DFT results

SnGaIn6 (No. 2) by r2SCAN => second-order elastic constant C45 -1.7 GPa, second-order elastic constant C46 -1.4 GPa, second-order elastic constant C56 -1.7 GPa